Calculated properties

At the r2SCAN level, TaReCoGe (F-43m) shows a net magnetic moment of 0.00 μB/atom.
According to r2SCAN, TiNiBe4 (P-6m2) has a net magnetic moment of 0.00 μB/atom.
At the r2SCAN level, In2AlAs2Sb (I-4m2) shows a mean electron effective mass of 0.04 m_e.
According to PBE, Ti2Fe3Zn2 (P6/mmm) has a density of 6.87 g/cm³, an energy above competing phases of 153 meV/atom, a cohesive energy of 4.04 eV/atom and a states at Fermi level of 0.58 per eV per atom.
Measurements on unstrained PbTe (Fm-3m) find a refractive index of 5.5 (at 10600 nm, 298 K). Measurements on unstrained PbTe (NaCl type, Fm-3m) find an electronic permittivity of 32.8 (300 K). At the PBEsol level, rock-salt PbTe (Fm-3m) (-1% biaxial strain in the (001) plane) (remark: doubtful) shows a mean electronic relative permittivity of 31.50 and a long-wavelength refractive index (mean over directions) of 5.612.
At the PBEsol level, α-AlF3 (R-3c) (+3% biaxial strain in the (0001) plane) (remark: without LO-TO splitting) shows a highest zone-center phonon frequency of 701 cm-1.
At the r2SCAN level, TiMo2Al (P42/mmc) shows a density of 7.19 g/cm³, an energy above competing phases of 49 meV/atom, a cohesive energy of 5.14 eV/atom and a states at Fermi level of 1.01 per eV per atom.
According to r2SCAN+rVV10, GaBP2 (P3m1) (at 3 GPa) has a computed smallest direct gap of 1.385 eV.